Simulation summary

With DFT (r2SCAN), we obtain for PPd$_{8}$Ti$_{2}$ (Immm) a 450 nm reflectance of 56 %, a 550 nm reflectance of 58 %, a 633 nm reflectance of 58 % and a 650 nm reflectance of 58 %.

With DFT (r2SCAN), we obtain for Ag$_{5}$Ca$_{2}$Zn$_{4}$ (Immm) a ρλ along the worst axis of 22.0 ×10⁻¹⁶ Ω m².